r2SCAN+rVV10 predicts that non-crystalline Al₂O₃–ZrO₂–MgO (44.9 mol% Al₂O₃, 34.8 mol% ZrO₂, 20.3 mol% MgO) (remark: a learned potential made the glass) has an average BEC of Al of 2.82 e, an average BEC of Mg of 2.08 e, an average BEC of O of -2.02 e and an average BEC of Zr of 4.59 e.
r2SCAN+rVV10 predicts that amorphous Si37Ta34Hf29 oxide (remark: a learned potential made the glass) has an average BEC of Hf of 4.78 e, an average BEC of O of -2.08 e, an average BEC of Si of 3.62 e and an average BEC of Ta of 5.29 e.